Simulation summary

With r2SCAN, we obtain for Pd9Au2Bi [P4/mmm, No. 123] a calculated band-gap energy of 0.00 eV.
Calculations on CdHgSTe [Pmm2] (+1.6% biaxial strain in the (001) plane) with HSE06 yield a calculated band-gap energy of 0.36 eV.
With HSE06, we obtain for Mo2P3 [Amm2, No. 38] a calculated band-gap energy of 0.00 eV.
With r2SCAN+U, we obtain for K2Co(SO4)2·6H2O [P21/c, No. 14] a calculated band-gap energy of 4.03 eV.
Calculations on NbPd2Zn3 [P4mm] with HSE06 yield a calculated band-gap energy of 0.00 eV.
Calculations on ThMoB4 [Cmmm] with r2SCAN yield a calculated band-gap energy of 0.00 eV.
With MS1, we obtain for CoCu3C6N6 [P-31m, No. 162] (at the lattice parameters of CoAg3C6N6) a calculated band-gap energy of 2.30 eV.
Calculations on TiCoSi [P-62m] with LDA yield a calculated band-gap energy of 0.00 eV.
With r2SCAN, we obtain for Ti2Pt2GeSi [Pm] a calculated band-gap energy of 1.08 eV.
With HSE06, we obtain for Mg2Ga2Se2S3 [P-3m1, No. 164] a calculated band-gap energy of 2.52 eV.
Calculations on BaSn(PO4)2 [P-3, No. 147] with HSE06 yield a calculated band-gap energy of 5.96 eV. When BaSn(PO4)2 (C2/m) is measured, the optical gap is 3.65 eV (UV absorption edge, UV-Vis absorption).
With HSE06, we obtain for Sr3BiGaO6 [P21/c] a calculated band-gap energy of 3.47 eV.